With DFT-r2SCAN, we obtain for tetragonal DyNi₂P₂ (dysprosium nickel phosphide) (I4/mmm) (remark: 4f moments left out) a magnetic moment of 0.00 μB per formula unit.
Calculations on monoclinic CoC₂N₂S₂ (C2/m) with HISS (remark: other calculations of this phase find no net moment) yield a magnetic moment of 3.00 μB per formula unit.
With DFT-r2SCAN, we obtain for MgMn2Cr2Se6 (R-3) a magnetic moment of 16.00 μB per formula unit.
Calculations on LiPuBi (Pnma) with DFT-r2SCAN yield a magnetic moment of 6.0 μB per formula unit.
Calculations on trigonal Sc₃SbTe₂ (P3̄m1) with r2SCAN+rVV10 yield a magnetic moment of 0.00 μB per formula unit.
Calculations on cubic tantalum dihydride (Fm3̄m) with DFT-r2SCAN yield a magnetic moment of 0.00 μB per formula unit.
Calculations on hexagonal Sc₂Zr₂Mn₃Ni₃Ru₂ (P6̄m2) with DFT-r2SCAN yield a magnetic moment of 0.00 μB per formula unit.
Calculations on Am2ZrTiO6 (I4/m) with r2SCAN+U yield a magnetic moment of 14.0 μB per formula unit.
With DFT-PBEsol, we obtain for orthorhombic BaZn₂Sb₂ (barium zinc antimonide) (Pnma) a magnetic moment of 0.00 μB per formula unit.
With LAK, we obtain for tetragonal FePdP (iron palladium phosphide) (P4/nmm) (remark: other calculations of this phase find no net moment) a magnetic moment of 1.20 μB per formula unit.
Calculations on TiMn (Pm-3m) with DFT-r2SCAN (remark: the magnetic order is undecided) yield a magnetic moment of 0.9 μB per formula unit.
With DFT-r2SCAN, we obtain for cubic Mn₃SeS₃ (I4̄3m) a magnetic moment of 13.00 μB per formula unit.
Calculations on Ti2GaZn3 (R-3m) with PBEsol+SOC (remark: another spin order may be lower) yield a magnetic moment of 1.4 μB per formula unit.
Calculations on MgCdCoO3 (P3m1) with PW91 (remark: another spin order may be lower) yield a magnetic moment of 3.04 μB per formula unit.
With r2SCAN+rVV10, we obtain for rhombohedral AlGeTe₃ (R3̄) a magnetic moment of 0.00 μB per formula unit.
With DFT (LDA), we obtain for monoclinic LiCaFeO₃ (lithium calcium iron oxide) (C2) a magnetic moment of 0.00 μB per formula unit.